* magnesium zinc telluride MgZn2Te3 in Cc: HSE06+D3 computed least direct gap 2.74 eV, computed band gap with spin-orbit coupling 2.44 eV, density 5.13 g/cm³, energy above competing phases 35 meV/atom
* potassium thallium titanium bromide KTl2TiBr6 in P-1: r²SCAN+U+rVV10 energy above hull 19 meV/atom, density 4.88 g/cm³, formation energy with spin-orbit coupling -1.299 eV/atom